Computed values

Calculations on Cd$_{6}$ZnHgS$_{6}$Te$_{2}$ (P1) with r2SCAN meta-GGA yield a unit cell volume of 431.7 Å³, a number of formula units Z of 1 and a volume per atom of 26.98 Å³.

With PBE+D3(BJ), we obtain for Te$_{3}$O$_{4}$ (Pmmm) a volume of the conventional unit cell (14 atoms) of 303.0 Å³.